Simulation summary

| formula | space group | method | result |
|---|---|---|---|
| BeCl5CsMg | P1 | HSE | volume of the conventional unit cell 246.4 Å³; number of atoms in the cell 8 |
| ScPtSn2 | P4/mmm | MACE-MPA-0 (machine-learned potential) | volume of the conventional unit cell 81.99 Å³; number of formula units Z 1; volume per atom 20.50 Å³ |
| CaP2PdRh | I-4m2 | HSE | volume of the conventional unit cell (10 atoms) 158.8 Å³; volume per atom 15.88 Å³ |
| GeNi4Si3 | Pm | RPBE | volume of the conventional unit cell 102.8 Å³; number of formula units Z 1 |
| In2SnTi5 | I4/mmm | r²SCAN | volume of the conventional unit cell (16 atoms) 295.6 Å³; volume per atom 18.48 Å³ |
| TaWMoP3 | Pm | GGA-PBE | volume of the conventional unit cell (6 atoms) 90.05 Å³ |
| Y3PtAl3Si2 | P-62m | HSE | volume of the conventional unit cell (Z = 1) 173.0 Å³ |
| CuICl | P21/c | r2SCAN+rVV10 | volume of the conventional unit cell (Z = 4) 323.9 Å³; volume per atom 26.99 Å³ |